First-principles data

Calculations on Hf2Ge [I4/mcm] with SevenNet-0 (machine-learned potential) yield a unit cell volume (12 atoms) of 233.4 Å³.
With hybrid DFT (HSE06), we obtain for MnNaP [P4/nmm] a unit cell volume of 117.5 Å³ and a number of atoms in the cell of 6.
With EAM (force field), we obtain for Co6MoTa [P-6m2] a unit cell volume of 96.96 Å³, a number of atoms in the cell of 8 and a volume per atom of 12.12 Å³.
Calculations on In2GaSb3 [Cc] with DFT (PBE) yield a cell volume V of 820.8 Å³ and a number of atoms in the cell of 24.
Calculations on AlCr4 [I4/m] with OFR2 yield a conventional cell volume (Z = 2) of 115.9 Å³.
Calculations on CrW3Sb8 [P422] with MACE-MPA-0 (machine-learned potential) (remark: not the ground state) yield a conventional cell volume of 253.3 Å³ and a number of formula units Z of 1.
With r2SCAN+rVV10, we obtain for SnMnCs2S4 [Fddd] a volume of the conventional unit cell of 2052 Å³ and a number of atoms in the cell of 64.
With DFT (PBE), we obtain for Ni2MnZr3Si6 [Immm] a volume of the unit cell (48 atoms) of 693.6 Å³.
With r2SCAN+rVV10, we obtain for Li2ZnSe2 [P-4m2] a conventional cell volume (15 atoms) of 292.0 Å³ and a volume per atom of 19.47 Å³.
Calculations on Sm2Co14Ga3B2 [C2/m] with DFT (PBE) yield a volume of the unit cell of 530.5 Å³ and a number of atoms in the cell of 42.
With HSEsol, we obtain for SnPbS3 [C2/m] a unit cell volume of 489.9 Å³, a number of atoms in the cell of 20 and a volume per atom of 24.50 Å³.
With PET-OMat-S+D3(BJ) (machine-learned potential), we obtain for In2GaSe3 [Cm] a conventional cell volume (Z = 4) of 663.6 Å³.
With DFT (r2SCAN), we obtain for Ga7Ag8GdO8S8 [P1] a unit cell volume of 590.1 Å³, a number of formula units Z of 1 and a volume per atom of 18.44 Å³.
Calculations on HfSr2O4 [Pbam] with DFT (PBEsol) yield a unit cell volume of 204.0 Å³ and a number of atoms in the cell of 14.
With DFT (r2SCAN), we obtain for Nb3As [Pm-3n] a unit cell volume of 134.7 Å³, a number of formula units Z of 2 and a volume per atom of 16.84 Å³.
Calculations on Y2O5PF [Cc] with DFT (r2SCAN) yield a conventional cell volume (36 atoms) of 416.5 Å³ and a volume per atom of 11.57 Å³.
With DFT (PBEsol), we obtain for CdSbO2Cl [P21/m] a cell volume of 177.5 Å³, a number of atoms in the cell of 10 and a volume per atom of 17.75 Å³.
With DFT (r2SCAN), we obtain for Sr3MnTiO7 [Cmcm] a conventional cell volume (Z = 4) of 596.2 Å³.
Calculations on KAgO [I4/mmm] with DFT (PBEsol) yield a conventional cell volume of 518.9 Å³ and a number of formula units Z of 8.
With PET-MAD-S 1.6 (machine-learned potential), we obtain for ZnHg2Mg3Te6 [P3m1] a unit cell volume of 401.4 Å³, a number of formula units Z of 1 and a volume per atom of 33.45 Å³.
Calculations on 3R-gallium monoselenide with PBE+D3(BJ) yield a volume of the unit cell (hexagonal axes, Z = 6) of 294.4 Å³.
With PET-OMat-S (machine-learned potential), we obtain for FeCd3O4 [Fmmm] (remark: not the ground state) a conventional cell volume of 500.9 Å³ and a number of formula units Z of 4.
With r2SCAN+rVV10, we obtain for GeClF [P21] a volume of the unit cell of 128.7 Å³ and a number of formula units Z of 2.
Calculations on TlEr3Te2 [Immm] with r2SCAN+rVV10 yield a unit cell volume of 338.0 Å³ and a number of atoms in the cell of 12.